DFT results

Crystal & Space group & System & Theory & Remark & Result & expt. \\
\hline
GeHP & R3m, no. 160 & - & r2SCAN+rVV10, harmonic & relaxed again to a c axis 7% longer than its try's & r2SCAN ratio of the top to the bottom of the first phonon gap (1 if gapless) 1.88; phonon zero-point energy computed with the r2SCAN functional 95.5 meV/atom; DFT (r2SCAN) vibrational entropy at T = 298 K 65.1 J/(mol K) & - \\
La$_3$O$_6$Pb & R-3, no. 148 & element: Pb & r2SCAN, harmonic & - & r2SCAN ratio of the top to the bottom of the first phonon gap (1 if gapless) 1.03; phonon zero-point energy computed with the r2SCAN functional 46.2 meV/atom; DFT (r2SCAN) vibrational entropy at T = 298 K 270 J/(mol K); average vibrational frequency of Pb (r2SCAN) 104 cm⁻¹; r²SCAN average force constant of lead 201 N/m; RMS displacement of Pb along one axis at 0 K (r2SCAN) 0.033 angstrom & - \\
Be$_3$Co$_5$GeSi & R3m, no. 160 & - & r2SCAN, harmonic & - & r2SCAN ratio of the top to the bottom of the first phonon gap (1 if gapless) 1.18; phonon zero-point energy computed with the r2SCAN functional 59.4 meV/atom; DFT (r2SCAN) vibrational entropy at T = 298 K 186 J/(mol K); harmonic vibrational heat capacity per unit volume at 298 K calculated with r2SCAN 3.55 MJ/(m³·K) & - \\
Nb$_3$W & Cmme, no. 67 & - & r2SCAN, harmonic & - & r2SCAN ratio of the top to the bottom of the first phonon gap (1 if gapless) 1; phonon zero-point energy computed with the r2SCAN functional 29.5 meV/atom; DFT (r2SCAN) vibrational entropy at T = 298 K 134.4 J/(mol K) & - \\
Mg$_4$N$_4$Ti & P-1, no. 2 & - & r2SCAN, harmonic & - & r2SCAN ratio of the top to the bottom of the first phonon gap (1 if gapless) 1; phonon zero-point energy computed with the r2SCAN functional 74.7 meV/atom; DFT (r2SCAN) vibrational entropy at T = 298 K 134.1 J/(mol K) & - \\
BeGe20Si10N40 & Pm & - & r2SCAN, harmonic & - & r2SCAN ratio of the top to the bottom of the first phonon gap (1 if gapless) 1.02; phonon zero-point energy computed with the r2SCAN functional 97.0 meV/atom; DFT (r2SCAN) vibrational entropy at T = 298 K 909 J/(mol K) & - \\
NaBiSe2 & R-3m & - & r2SCAN+rVV10, harmonic & - & r2SCAN ratio of the top to the bottom of the first phonon gap (1 if gapless) 1; phonon zero-point energy computed with the r2SCAN functional 20.9 meV/atom; DFT (r2SCAN) vibrational entropy at T = 298 K 171.2 J/(mol K) & - \\
β-dialuminium titanium pentaoxide (Al2TiO5) & - & - & r2SCAN, harmonic & - & r2SCAN ratio of the top to the bottom of the first phonon gap (1 if gapless) 1; phonon zero-point energy computed with the r2SCAN functional 85.0 meV/atom; DFT (r2SCAN) vibrational entropy at T = 298 K 104.0 J/(mol K) & standard entropy 109.7 J/(mol K) (298 K) \\
NiSi$_2$Zr & Cmcm, no. 63 & - & r2SCAN, harmonic & - & r2SCAN ratio of the top to the bottom of the first phonon gap (1 if gapless) 1.15; phonon zero-point energy computed with the r2SCAN functional 48.5 meV/atom; DFT (r2SCAN) vibrational entropy at T = 298 K 95.6 J/(mol K) & - \\
CaNiCo2O6 & Cm & - & r2SCAN, harmonic & - & r2SCAN ratio of the top to the bottom of the first phonon gap (1 if gapless) 1.03; phonon zero-point energy computed with the r2SCAN functional 81.0 meV/atom; DFT (r2SCAN) vibrational entropy at T = 298 K 136 J/(mol K) & - \\
marcasite LiO2 & Pnnm & - & r2SCAN, harmonic & - & r2SCAN ratio of the top to the bottom of the first phonon gap (1 if gapless) 2.18; phonon zero-point energy computed with the r2SCAN functional 72.7 meV/atom; DFT (r2SCAN) vibrational entropy at T = 298 K 54.6 J/(mol K); harmonic vibrational heat capacity per unit volume at 298 K calculated with r2SCAN 3.51 MJ/(m³·K) & - \\
MgSnO2F2 & Pmmm & element: Sn & r2SCAN, harmonic & - & r2SCAN ratio of the top to the bottom of the first phonon gap (1 if gapless) 1.02; phonon zero-point energy computed with the r2SCAN functional 64.5 meV/atom; DFT (r2SCAN) vibrational entropy at T = 298 K 114.0 J/(mol K); average vibrational frequency of Sn (r2SCAN) 215 cm⁻¹; r²SCAN average force constant of tin 458 N/m; RMS displacement of Sn along one axis at 0 K (r2SCAN) 0.0303 angstrom & - \\